We ran r²SCAN on Ca3PbS4 (Pmmm) and found that its conduction-band effective mass along a is 0.43 m0, its m_e* along c is 0.46 m0 and its b-axis electron effective mass is 0.78 m0.

When Bi2O2Pb2S3 (C2/m) is calculated with strained cells' stresses (r2SCAN+rVV10), the P-wave modulus (AMSET input) is 81 GPa.

We ran r2SCAN+SOC on AlPSeZn (R3m) and found that its calculated direct band gap is 2.566 eV.

We ran r²SCAN on Ga2InN5Sc2 (Immm) (remark: doubtful: the cell and its end members may not have kept one structure) and found that its alloy formation enthalpy from the Immm parent compounds Sc4InN5 and Ga4InN5 is 38.78 meV/atom.

When the (102) surface of Zn4TeSe3 (I-42m) is calculated with r²SCAN, the γ_surf is 0.4 J m-2.

When AtGdO (P4/nmm) is calculated with r2SCAN+rVV10, the O NQCC (absolute value) is 0.202 MHz, the position of the highest-frequency peak in the oxygen NQR spectrum is 0.061 MHz, the V_zz at the At nucleus is -3.23 ×10²¹ V/m² and the EFG asymmetry parameter η at the At site is 0.00.

When a Se antisite on the Si site (SeSi) in Ag2Se3Si (P2_1/c) is calculated with r2SCAN with HSE06 band edges (remark: further charges may be stable), the transition level ε(0/-1) measured from the VBM is 0.99 eV, the transition level ε(0/-1) measured down from the CBM is 0.69 eV, the transition level ε(-1/-2) measured from the VBM is 1.09 eV and the transition level ε(-1/-2) measured down from the CBM is 0.59 eV.

We ran r²SCAN on Mg4Pt5Sc (P4/mmm) and found that its avg. Bader charge (Sc) is 1.68 e, its avg. Bader charge (Mg) is 1.63 e and its avg. Bader charge (Pt) is -1.64 e.

When NiS8Ti4 (C2/m) is calculated with r²SCAN, the modulus of elasticity in shear is 47 GPa and the Young's modulus E is 113 GPa.

We ran r2SCAN with HSE06 band edges on CaMg2 in contact with β-Ga2O3(100) (remark: this method failed its lab check) and found that its n-type SBH is 0.05 eV and its p-type SBH is 4.13 eV.

When CeMn2O8U (I-4) is calculated with r2SCAN+U, the average Bader volume of Ce is 14.7 Å³, the average Bader volume of Mn is 9.3 Å³, the average Bader volume of U is 13.4 Å³ and the average Bader volume of O is 12.5 Å³.

We ran r²SCAN on GeTi2 (P4/nmm) and found that its density of states N(E) averaged over approximately E_F ± 0.2 eV is 0.846 states/eV per atom, its intraband plasma frequency ω_p (isotropic average) is 3.757 eV, its in-plane Drude plasma frequency is 4.324 eV, its Drude plasma frequency for light polarized along c is 2.228 eV, its direction-averaged resistivity scaling figure of merit (ρ_0λ) is 11.89 10⁻¹⁶ Ω m² and its in-plane ρ_0 × λ (⊥ c) is 8.999 10⁻¹⁶ Ω m².

When AsCo2PPd2 (P4mm) is calculated with r²SCAN, the As NQCC (absolute value) is 39.0 MHz, the position of the highest-frequency peak in the arsenic NQR spectrum is 19.5 MHz, the V_zz at the P nucleus is -1.12 ×10²¹ V/m² and the EFG asymmetry parameter η at the P site is 0.00.

When Sr2Sn3O8 (C2/m) is calculated with HSE06, the isotropic aggregate V_S is 2.911 km/s and the Debye temperature derived from elastic moduli is 394.4 K.

We ran r2SCAN with HSE06 band edges on a Be-for-B substitution (BeB) in AlBBaF2O3 (P-62c) (remark: further charges may be stable) and found that its 300 K emission peak width (FWHM) for capture of a CBM electron by the 0 charge state is 0.77 eV.

When GaSn5 (Cmmm) is calculated with r²SCAN, the cell volume per atom is 26 Å3/atom.